Simulation summary

At the r²SCAN level, Na3Sc3TeS8 (R-3m) shows an electron density of states mass of 2.1 m_e, an effective density of conduction states at 300 K of 7.9e+19 per cm³, a distance to the next conduction band of 0.00 eV, a hole mass of 1.1 m_e, a hole density of states mass of 5.3 m_e and an effective density of valence states at 300 K of 3.1e+20 per cm³.
According to r2SCAN+rVV10, AgCuSnTe3 (P21/m) has a field gradient Vzz (Ag) of 1.54 ×10²¹ V/m², a field gradient's asymmetry (Ag) of 0.89, a field gradient Vzz (Cu) of 3.86 ×10²¹ V/m², a field gradient's asymmetry (Cu) of 0.17, a quadrupole coupling size (Cu) of 20.5 MHz and a highest NQR line (Cu) of 10.3 MHz.
At the r2SCAN+rVV10 with HSE06 band edges level, the B(01-12)/SnO2(100) heterointerface shows a valence offset (film less substrate) of 3.59 eV and a conduction offset (film less substrate) of 2.79 eV.
At the r2SCANh level, PbSn2Se3 (Immm) (+2.25% biaxial strain in the (001) plane, other dimensions held) shows a calculated band gap of 0.26 eV.
At the GGA-PBEsol level, Cs2Tl3Cl5(100) surface (C2/m) (20.0 Å film) shows a surface ionization energy of 5.14 eV.
According to GGA-PBEsol, Nb3Al4 (Immm) has a formation energy of -0.24 eV per atom.
At the r2SCAN+rVV10 with HSE06 band edges level, the H interstitial in Cs2Ac2ZrSe6 (C2/m) shows a transition level above valence band (+1/-1) of 1.66 eV and a transition level below conduction band (+1/-1) of 1.02 eV.
At the G₀W₀@r2SCAN level, Ti4C3 (R-3m) (start: r²SCAN) shows a lifetime of electrons at 2 eV by G0W0 of 5.0 fs, an inelastic mean free path of electrons at 2 eV by G0W0 of 1.5 nm, a lifetime of holes at 2 eV by G0W0 of 9.0 fs, an inelastic mean free path of holes at 2 eV by G0W0 of 3.0 nm and an inelastic mean free path of electrons at 5 eV by G0W0 of 0.4 nm.